InMg [Pm-3m, No. 221] by PBEsol → volume of the unit cell 45.00 Å³, number of formula units Z 1
CrMo3C2N2 [P-3m1] by PBEsol (remark: doubtful) → volume of the unit cell (Z = 1) 75.94 Å³
NaO4SbTl2 [I-4, No. 82] by PBEsol → unit-cell volume (16 atoms) 313.6 Å³
TaNbN2 [P-6m2] by PET-MAD-S 1.6 (machine-learned potential) → cell volume V 43.29 Å³, number of formula units Z 1, volume per atom 10.82 Å³
potassium bismuthide (K3Bi) [P6_3/mmc, No. 194] by LDA → unit cell volume 328.6 Å³, number of atoms in the cell 8
O4SeTe [Ima2, No. 46] by PBEsol → unit cell volume (Z = 4) 368.4 Å³, volume per atom 15.35 Å³
MoO9TiV4 [P-3, No. 147] by HSE06 → volume of the unit cell 310.2 Å³, number of formula units Z 2, volume per atom 10.34 Å³
Ru5Si4Ti [P4/mmm, No. 123] by PET-OMat-S (machine-learned potential) → unit cell volume 130.2 Å³, number of atoms in the cell 10